We ran PBEsol, with the gap widened to HSE06's on O$_2$Rb$_2$ [Immm] (carriers: electrons) and found that its optical dielectric constant ε$_∞$ with the gap opened to match HSE06 is 2.5 and its static relative permittivity ε$_r$ with the bandgap opened to match HSE06 is 6.1.